We ran DFT (r2SCAN) on the (101) surface of Fe8N (#139) (top layer 3 Fe, then Fe) and found that its electron work function is 4.74 eV.
We ran DFT (r2SCAN) on the (10-11) surface of SrLaZn2Si2 (#164) (top layer La, then Zn) and found that its electron work function is 2.52 eV.
When the (0001) surface of Ca2RhZn3 (#166) (top layer a half-occupied layer of Rh, then Ca) is calculated with DFT (r2SCAN), the electron work function is 2.60 eV.
When the (110) surface of ZrNbO4 (I41md) (7.2 Å film) is calculated with DFT (r2SCAN), the electron work function is 3.98 eV.